First-principles data

r2SCAN+rVV10 with HSE06 band edges gives H_i in Cu2Al2Te3Se (space group C2, no. 5) (in the growth that favours it most) an E_form (EF at midgap) of 1.45 eV.

r2SCAN+rVV10 with HSE06 band edges gives N_Se in TeSe (space group P1, no. 1) (site 1a at 0.73 0.77 0.84, in the growth that favours it most) an E_form (EF at midgap) of 3.39 eV.

r2SCAN with HSE06 band edges gives C_Sb in Li3HoSb2 (space group P-3m1, no. 164) (in the growth that favours it most) an E_form (EF at midgap) of 1.71 eV.

r2SCAN with HSE06 band edges gives La_Hg in HgZnS2 (space group Cm, no. 8) (site 2a at 0.24 0 0.73, in the growth that favours it most) an E_form (EF at midgap) of 1.08 eV.